Simulation summary

Compound; Space group; System; Method; Result
CaMg2Cu2Si2; R-3m; -; DFT (r2SCAN); "volume-specific absorption cross-section σ_abs/V of a small sphere in H₂O (400–700 nm) 9.6 μm²/μm³; volume-specific absorption cross-section σ_abs/V of a small sphere in H₂O (700–1350 nm) 6.0 μm²/μm³"
hexagonal Gd2O3; -; under biaxial strain of -3.6% in the (10-10) plane; HISS; lowest zone-center optical phonon frequency (negative if imaginary) 114.0 cm⁻¹
La2Ru5Si4; Fmmm; -; DFT (r2SCAN); "5d orbital population per La atom (occupied states) 2.0; band center ε_5d − EF of occupied La states -2.50 eV; 4f orbital population per La atom (occupied states) 0.2; band center ε_4f − EF of occupied La states -1.69 eV; 4d orbital population per Ru atom (occupied states) 7.5; band center ε_4d − EF of occupied Ru states -2.53 eV"
ZrAgZn; P-62m; +3.6% [0001]/[1-100] shear strain; rev-vdW-DF2; electronic density of states near the Fermi level (within about 0.2 eV) 0.802 states/eV per atom
Ca2Y3Si3O13; P63/m; -; DFT (r2SCAN); "convex hull distance ΔE_hull 37 meV/atom; atomisation energy per atom 6.61 eV per atom; density ρ 4.06 g/cc"
PuSbTe; P4/nmm; -; r2SCAN+rVV10; Fermi-level density of states g(EF) in the presence of SOC 0.15 per eV per atom
La6CrGe2S14; P1; -; DFT (r2SCAN); "average on-site force constant of La 114 N/m; average on-site force constant of Cr 97 N/m; average on-site force constant of Ge 267 N/m; average on-site force constant of S 113 N/m"
La3ZnN; P4/mmm; -; N12-SX; calculated electronic band gap 0.0 eV